First-principles data

Task: estimate the r2SCAN result for CoInZrSe3 (space group Cmcm).
Answer: cell volume 559.9 Å³, number of formula units Z 4 and volume per atom 23.33 Å³

Q: What does r2SCAN give for NpOsB4 (space group Cmmm)?
A: The cell volume V (24 atoms) is 247.4 Å³.

Q: What does HSE06 give for Ga5NAs4 (space group R3m)?
A: The unit-cell volume (hexagonal axes) is 616.0 Å³, the number of formula units Z is 3 and the volume per atom is 20.53 Å³.

Task: estimate the r2SCAN result for LiBe2BO4 (space group I-42m).
Answer: volume of the conventional unit cell 111.0 Å³ and number of atoms in the cell 16

Q: What does PBEsol give for cotunnite strontium fluoride?
A: The unit cell volume (12 atoms) is 174.5 Å³.

Q: What does LDA give for Al3P2As (space group Imm2)?
A: The unit cell volume (Z = 2) is 250.8 Å³.

Task: estimate the PBEsol result for CuRu3 (space group P4/mmm).
Answer: volume of the unit cell 51.87 Å³ and number of atoms in the cell 4

Task: estimate the r2SCAN result for PdTeO4 (space group Cmmm).
Answer: unit cell volume (Z = 2) 144.2 Å³ and volume per atom 12.02 Å³